Within r2SCAN, Sr₃Zr₂O₇ (space group #139) is found to have a net moment of 0.00 μB/formula unit. Cs₂PaF₆ (space group #63) was studied in r2SCAN, where its total spin moment equals 0.00 μB/formula unit. Within PBEsol, UFeGa₅ (space group #139) (remark: doubtful: the cells may differ in a second way, such as a distortion that only some of them made, so their differences needn't come from the stated change) is found to have a total magnetic moment of 0.15 μB/formula unit. Within r2SCAN, Ni3Pt4Si (space group I4/mmm) is found to have a magnetic moment of 3.1 μB/formula unit. Within r2SCAN+rVV10, BaGeBi₂ (space group #122) is found to have a total magnetic moment of 0.00 μB/formula unit. Within r2SCAN, NaVN₂ (space group #166) is found to have a total spin moment of 0.00 μB per formula unit. Ca7GaNb8F48 (space group P-1) was studied in r2SCAN (remark: the magnetic order is undecided), where its total magnetic moment equals 7.00 μB/formula unit. Within r2SCAN, Tl₄SiS₄ (space group #9) is found to have a net magnetic moment of 0.00 μB/formula unit. Within r2SCAN, CHPO (space group Pmn21) is found to have a magnetic moment of 0.00 μB per formula unit. Within r2SCAN, Mn₂GeAs (space group #187) is found to have a total magnetization of 6.63 μB per formula unit. Within PBEsol+SOC, PrCoCuB₂ (space group #22) (remark: another spin order may be lower) is found to have a total spin moment of 2.32 μB/formula unit. LiBO₂ (space group #115) was studied in HSE06, where its total magnetic moment per formula unit equals 0.00 μB. Within r2SCAN+rVV10, SbSiSe3 (space group R-3) is found to have a total magnetic moment of 0.00 μB per formula unit. CaOsSi₂ (space group #63) was studied in r2SCAN, where its total magnetic moment per formula unit equals 0.00 μB. Within r2SCAN, Nb₁₀ZnAl₄ (space group #136) is found to have a magnetic moment of 0.00 μB/formula unit. Within r2SCAN, TiNiAl (space group P-62m) is found to have a magnetic moment per formula unit of 0.00 μB.